At the r2SCAN+rVV10 level, tetragonal AlCuSe4Sn [I-4, no. 82] shows a phonon free energy F_ph(50 K) of 30 meV atom⁻¹, a phonon free energy F_ph(100 K) of 25 meV atom⁻¹, a phonon free energy F_ph(200 K) of 3 meV atom⁻¹, a phonon free energy F_ph(298 K) of -29 meV atom⁻¹, a phonon free energy F_ph(600 K) of -171 meV atom⁻¹ and a phonon free energy F_ph(1000 K) of -419 meV atom⁻¹.
According to r²SCAN, monoclinic Ag2CuO4Pt [P2/m, no. 10] has a phonon free energy F_ph(50 K) of 57 meV atom⁻¹, a phonon free energy F_ph(100 K) of 54 meV atom⁻¹, a phonon free energy F_ph(200 K) of 38 meV atom⁻¹, a phonon free energy F_ph(298 K) of 15 meV atom⁻¹, a phonon free energy F_ph(600 K) of -94 meV atom⁻¹ and a phonon free energy F_ph(1000 K) of -295 meV atom⁻¹.
According to r²SCAN, cubic GdNiSb has a phonon free energy F_ph(50 K) of 24 meV atom⁻¹, a phonon free energy F_ph(100 K) of 20 meV atom⁻¹, a phonon free energy F_ph(200 K) of -3 meV atom⁻¹, a phonon free energy F_ph(298 K) of -36 meV atom⁻¹, a phonon free energy F_ph(600 K) of -184 meV atom⁻¹ and a phonon free energy F_ph(1000 K) of -439 meV atom⁻¹.
At the r²SCAN level, Mn3Ni20P6 [Fm-3m] shows a phonon free energy F_ph(50 K) of 42 meV atom⁻¹, a phonon free energy F_ph(100 K) of 39 meV atom⁻¹, a phonon free energy F_ph(200 K) of 25 meV atom⁻¹, a phonon free energy F_ph(298 K) of 1 meV atom⁻¹, a phonon free energy F_ph(600 K) of -114 meV atom⁻¹ and a phonon free energy F_ph(1000 K) of -324 meV atom⁻¹.
According to r²SCAN, ullmannite-type BiIrTe has a phonon free energy F_ph(50 K) of 24 meV atom⁻¹, a phonon free energy F_ph(100 K) of 19 meV atom⁻¹, a phonon free energy F_ph(200 K) of -4 meV atom⁻¹, a phonon free energy F_ph(298 K) of -38 meV atom⁻¹, a phonon free energy F_ph(600 K) of -187 meV atom⁻¹ and a phonon free energy F_ph(1000 K) of -444 meV atom⁻¹.
According to r²SCAN, tetragonal Ba3O5SSc2 [P4/mmm, no. 123] has a phonon free energy F_ph(50 K) of 48 meV atom⁻¹, a phonon free energy F_ph(100 K) of 45 meV atom⁻¹, a phonon free energy F_ph(200 K) of 30 meV atom⁻¹, a phonon free energy F_ph(298 K) of 6 meV atom⁻¹, a phonon free energy F_ph(600 K) of -106 meV atom⁻¹ and a phonon free energy F_ph(1000 K) of -312 meV atom⁻¹.
According to r²SCAN, cubic AlBa2O6Sb [Fm-3m, no. 225] has a phonon free energy F_ph(50 K) of 61 meV atom⁻¹, a phonon free energy F_ph(100 K) of 59 meV atom⁻¹, a phonon free energy F_ph(200 K) of 51 meV atom⁻¹, a phonon free energy F_ph(298 K) of 34 meV atom⁻¹, a phonon free energy F_ph(600 K) of -55 meV atom⁻¹ and a phonon free energy F_ph(1000 K) of -229 meV atom⁻¹.
According to r²SCAN, cubic Ni4ZnZr [F-43m, no. 216] has a phonon free energy F_ph(50 K) of 34 meV atom⁻¹, a phonon free energy F_ph(100 K) of 31 meV atom⁻¹, a phonon free energy F_ph(200 K) of 15 meV atom⁻¹, a phonon free energy F_ph(298 K) of -12 meV atom⁻¹, a phonon free energy F_ph(600 K) of -138 meV atom⁻¹ and a phonon free energy F_ph(1000 K) of -364 meV atom⁻¹.
At the r²SCAN level, hexagonal LaPd5 [P6/mmm, no. 191] shows a phonon free energy F_ph(50 K) of 22 meV atom⁻¹, a phonon free energy F_ph(100 K) of 15 meV atom⁻¹, a phonon free energy F_ph(200 K) of -12 meV atom⁻¹, a phonon free energy F_ph(298 K) of -50 meV atom⁻¹, a phonon free energy F_ph(600 K) of -212 meV atom⁻¹ and a phonon free energy F_ph(1000 K) of -486 meV atom⁻¹.
According to r2SCAN+U, triclinic CaCrO7P2 [P-1, no. 2] has a phonon free energy F_ph(50 K) of 90 meV atom⁻¹, a phonon free energy F_ph(100 K) of 89 meV atom⁻¹, a phonon free energy F_ph(200 K) of 81 meV atom⁻¹, a phonon free energy F_ph(298 K) of 67 meV atom⁻¹, a phonon free energy F_ph(600 K) of -7 meV atom⁻¹ and a phonon free energy F_ph(1000 K) of -157 meV atom⁻¹.
According to r²SCAN, orthorhombic O6SrTa2 [Pnma, no. 62] has a phonon free energy F_ph(50 K) of 66 meV atom⁻¹, a phonon free energy F_ph(100 K) of 64 meV atom⁻¹, a phonon free energy F_ph(200 K) of 54 meV atom⁻¹, a phonon free energy F_ph(298 K) of 37 meV atom⁻¹, a phonon free energy F_ph(600 K) of -52 meV atom⁻¹ and a phonon free energy F_ph(1000 K) of -226 meV atom⁻¹.
According to r2SCAN+rVV10, Na2Cd3Br8 [C2/m] has a phonon free energy F_ph(50 K) of 18 meV atom⁻¹, a phonon free energy F_ph(100 K) of 10 meV atom⁻¹, a phonon free energy F_ph(200 K) of -20 meV atom⁻¹, a phonon free energy F_ph(298 K) of -62 meV atom⁻¹, a phonon free energy F_ph(600 K) of -235 meV atom⁻¹ and a phonon free energy F_ph(1000 K) of -524 meV atom⁻¹.
At the r2SCAN+rVV10 level, monoclinic GaH8LiN4 [P21, no. 4] shows a phonon free energy F_ph(50 K) of 209 meV atom⁻¹, a phonon free energy F_ph(100 K) of 207 meV atom⁻¹, a phonon free energy F_ph(200 K) of 201 meV atom⁻¹, a phonon free energy F_ph(298 K) of 190 meV atom⁻¹, a phonon free energy F_ph(600 K) of 133 meV atom⁻¹ and a phonon free energy F_ph(1000 K) of 17 meV atom⁻¹.
At the r²SCAN level, orthorhombic LaO7TaY2 [Cmcm, no. 63] shows a phonon free energy F_ph(50 K) of 60 meV atom⁻¹, a phonon free energy F_ph(100 K) of 58 meV atom⁻¹, a phonon free energy F_ph(200 K) of 48 meV atom⁻¹, a phonon free energy F_ph(298 K) of 30 meV atom⁻¹, a phonon free energy F_ph(600 K) of -63 meV atom⁻¹ and a phonon free energy F_ph(1000 K) of -242 meV atom⁻¹.
At the r²SCAN level, K2ZnGe2O6 [C2221] shows a phonon free energy F_ph(50 K) of 62 meV atom⁻¹, a phonon free energy F_ph(100 K) of 59 meV atom⁻¹, a phonon free energy F_ph(200 K) of 45 meV atom⁻¹, a phonon free energy F_ph(298 K) of 24 meV atom⁻¹, a phonon free energy F_ph(600 K) of -79 meV atom⁻¹ and a phonon free energy F_ph(1000 K) of -270 meV atom⁻¹.
At the r²SCAN level, SrCa2WN4 [Pmn21] shows a phonon free energy F_ph(50 K) of 64 meV atom⁻¹, a phonon free energy F_ph(100 K) of 61 meV atom⁻¹, a phonon free energy F_ph(200 K) of 50 meV atom⁻¹, a phonon free energy F_ph(298 K) of 31 meV atom⁻¹, a phonon free energy F_ph(600 K) of -63 meV atom⁻¹ and a phonon free energy F_ph(1000 K) of -244 meV atom⁻¹.
According to r2SCAN+U, monoclinic F5VY [C2/c, no. 15] has a phonon free energy F_ph(50 K) of 49 meV atom⁻¹, a phonon free energy F_ph(100 K) of 46 meV atom⁻¹, a phonon free energy F_ph(200 K) of 33 meV atom⁻¹, a phonon free energy F_ph(298 K) of 11 meV atom⁻¹, a phonon free energy F_ph(600 K) of -96 meV atom⁻¹ and a phonon free energy F_ph(1000 K) of -295 meV atom⁻¹.
At the r²SCAN level, cubic In3O8P2 [I-43d, no. 220] shows a phonon free energy F_ph(50 K) of 79 meV atom⁻¹, a phonon free energy F_ph(100 K) of 77 meV atom⁻¹, a phonon free energy F_ph(200 K) of 64 meV atom⁻¹, a phonon free energy F_ph(298 K) of 45 meV atom⁻¹, a phonon free energy F_ph(600 K) of -47 meV atom⁻¹ and a phonon free energy F_ph(1000 K) of -221 meV atom⁻¹.
According to r²SCAN, monoclinic CaO6PtSr2 [P21/c, no. 14] has a phonon free energy F_ph(50 K) of 56 meV atom⁻¹, a phonon free energy F_ph(100 K) of 54 meV atom⁻¹, a phonon free energy F_ph(200 K) of 42 meV atom⁻¹, a phonon free energy F_ph(298 K) of 21 meV atom⁻¹, a phonon free energy F_ph(600 K) of -79 meV atom⁻¹ and a phonon free energy F_ph(1000 K) of -268 meV atom⁻¹.
According to r²SCAN, cubic BrMoS [F-43m, no. 216] has a phonon free energy F_ph(50 K) of 43 meV atom⁻¹, a phonon free energy F_ph(100 K) of 40 meV atom⁻¹, a phonon free energy F_ph(200 K) of 25 meV atom⁻¹, a phonon free energy F_ph(298 K) of 1 meV atom⁻¹, a phonon free energy F_ph(600 K) of -114 meV atom⁻¹ and a phonon free energy F_ph(1000 K) of -324 meV atom⁻¹.